Computed values

## PtOTe (P3m1, #156)
rev-vdW-DF2 results
conventional cell volume: 49.56 Å³
number of atoms in the cell: 3
volume per atom: 16.52 Å³

## Na2BeGeSe4 (I-4)
MACE-MPA-0+D3(BJ) (machine-learned potential) results
conventional cell volume (16 atoms): 369.2 Å³

## In5BNAs5 (Cm)
GGA-PBEsol results
cell volume V (Z = 2): 555.5 Å³

## InAlAsP (Pmm2, #25)
GGA-PBEsol results
unit cell volume: 96.10 Å³
number of formula units Z: 1

## Ag<sub>2</sub>Pt (P-3m1, #164)
PET-MAD-S 1.6 (machine-learned potential) results
volume of the conventional unit cell: 49.49 Å³
number of atoms in the cell: 3

## Cr3Ga (Pm-3n)
GGA-PBEsol results
volume of the conventional unit cell (8 atoms): 93.28 Å³
volume per atom: 11.66 Å³

## Li<sub>2</sub>CuAgS<sub>2</sub> (P-4m2, #115)
PET-OMAD-S (machine-learned potential) results
unit-cell volume: 93.06 Å³
number of formula units Z: 1

## Sr<sub>3</sub>Ga<sub>2</sub>SnSi (Imm2, #44)
r²SCAN results
cell volume: 405.4 Å³
number of formula units Z: 2

## Rh<sub>2</sub>IrAl<sub>3</sub> (P4/mmm, #123)
r²SCAN results
cell volume (Z = 1): 79.62 Å³
volume per atom: 13.27 Å³

## Ru<sub>3</sub>IrGa<sub>4</sub> (R-3m, #166)
r²SCAN results
unit cell volume (hexagonal axes, 24 atoms): 325.9 Å³
volume per atom: 13.58 Å³

## V<sub>2</sub>Ta<sub>3</sub>C<sub>5</sub> (C2/m, #12)
PET-MAD-S 1.6 (machine-learned potential) results
cell volume (20 atoms): 206.5 Å³

## Mg<sub>2</sub>Bi (P-6m2, #187)
LDA results
conventional cell volume (Z = 1): 75.67 Å³
volume per atom: 25.22 Å³